rhombohedral CaAg4Sb2 (#166) was studied in hybrid DFT (HSE06), where its theoretical band gap equals 0.00 eV.
Within rVV10, rhombohedral LaH2I (#166) (strained +1.5% in shear between [11-20] and [1-100]) is found to have an energy relative to the unstrained cell of 0.517 meV/atom and a shear stress of 0.526 GPa.